DFT results

Within HSE, CaV2O4 in P1 is found to have a computed direct band gap of 2.17 eV. Experiment gives CaV2O4 (calcium ferrite type, Pnma) an optical gap of 0.07 eV (polycrystal, optical conductivity).